Simulation summary

hexagonal BaZrSe3 by r2SCAN+rVV10 => ε2^inter(3 eV) 5.2, ε2^inter(5 eV) 7.5
In1 Pd5 Zn4 in No. 123 by r2SCAN => 400–700 nm absorption cross section per volume of a sphere in water in the small-particle limit 31 μm²/μm³, 700–1350 nm absorption cross section per volume of a sphere in water in the small-particle limit 3.5 μm²/μm³
Pna21 MgGeN2(010) on Cm ScAl3N4(010) [wurtzite (11-20)] by r2SCAN+rVV10 => separation work 4.11 J/m^2, shortest distance across the interface 1.87 Å, interface dipole barrier 0.53 eV
double perovskite LiBa2ReO6 by r2SCAN => ΔEf -2.6 eV per atom